First-principles data

At the DFT-PBEsol level, Ag₂Cr₂SiS₆ (C2/m) (remark: not the ground state) shows a conventional cell volume (Z = 2) of 428.8 Å³ and a volume per atom of 19.49 Å³. At the DFT-PBEsol level, Zn₂SiSe₄ (I-42d) shows a unit cell volume of 632.0 Å³ and a number of formula units Z of 4. At the DFT-PBEsol level, Ti₂NbMo₃ (Pm) shows a unit cell volume (6 atoms) of 94.53 Å³. At the DFT (r2SCAN) level, HfNb₂Si₃Ge₃ (C2) shows a cell volume V (Z = 2) of 284.2 Å³ and a volume per atom of 15.79 Å³.